1. PSeAt (P2₁/c): r2SCAN+rVV10 mean Bader charge (P) 0.29 e, mean Bader charge (Se) -0.25 e, mean Bader charge (At) -0.05 e
2. Ba₄NTe₂ (I4/mmm): r2SCAN+rVV10 mean Bader charge (Ba) 1.24 e, mean Bader charge (N) -1.87 e, mean Bader charge (Te) -1.55 e
3. C₁₄H₁₀N₆O₄Zn (Cc): r2SCAN+rVV10 mean Bader charge (Zn) 1.39 e, mean Bader charge (C) 0.36 e, mean Bader charge (O) -1.25 e, mean Bader charge (N) -0.54 e, mean Bader charge (H) 0.18 e
4. AlGaCuMg₃Y₃ (P6̄): DFT (r2SCAN) mean Bader charge (Y) 1.48 e, mean Bader charge (Mg) 1.29 e, mean Bader charge (Cu) -3.08 e, mean Bader charge (Ga) -2.64 e, mean Bader charge (Al) -2.62 e
5. Al₁₅HfTb₄ (R3̄m): DFT (r2SCAN) mean Bader charge (Tb) 1.05 e, mean Bader charge (Hf) 0.94 e, mean Bader charge (Al) -0.34 e
6. Al₃Ti₁₀Sb₃ (P6̄2m): DFT (r2SCAN) mean Bader charge (Ti) 0.92 e, mean Bader charge (Al) -1.26 e, mean Bader charge (Sb) -1.82 e
7. Ga₂ScRbCl₆ (R3): r2SCAN+rVV10 mean Bader charge (Rb) 0.87 e, mean Bader charge (Sc) 2.01 e, mean Bader charge (Ga) 0.76 e, mean Bader charge (Cl) -0.73 e
8. Zn₁₀Cu₂Sr (Fmmm): DFT (r2SCAN) mean Bader charge (Sr) 1.29 e, mean Bader charge (Cu) -0.27 e, mean Bader charge (Zn) -0.08 e
9. RuHfC (P6̄2m): DFT (r2SCAN) mean Bader charge (Hf) 1.83 e, mean Bader charge (Ru) -0.38 e, mean Bader charge (C) -1.46 e
10. BiSb₇ (Pm): r2SCAN+rVV10 mean Bader charge (Bi) 0.19 e, mean Bader charge (Sb) -0.03 e
11. NpCdI₆ (P3̄1m): r2SCAN+rVV10 mean Bader charge (Cd) 0.85 e, mean Bader charge (Np) 1.88 e, mean Bader charge (I) -0.46 e
12. C₉H₁₄ClNO₄ (P1̄): r2SCAN+rVV10 mean Bader charge (C) 0.01 e, mean Bader charge (H) 0.14 e, mean Bader charge (O) -1.05 e, mean Bader charge (N) -1.17 e, mean Bader charge (Cl) 3.31 e
13. La6SbAs3S2 (C2/m): r2SCAN+rVV10 mean Bader charge (La) 1.63 e, mean Bader charge (Sb) -1.60 e, mean Bader charge (As) -1.75 e, mean Bader charge (S) -1.48 e
14. MnFrHP₃O₁₀ (C2): r2SCAN+U mean Bader charge (Fr) 0.95 e, mean Bader charge (Mn) 1.99 e, mean Bader charge (H) 0.67 e, mean Bader charge (P) 3.88 e, mean Bader charge (O) -1.52 e
15. RhLaSi (P2₁3): DFT (r2SCAN) mean Bader charge (La) 1.52 e, mean Bader charge (Rh) -1.71 e, mean Bader charge (Si) 0.19 e
16. GaCu₂CaS₄ (I4̄2m): DFT (r2SCAN) mean Bader charge (Ca) 1.56 e, mean Bader charge (Cu) 0.61 e, mean Bader charge (Ga) 1.31 e, mean Bader charge (S) -1.02 e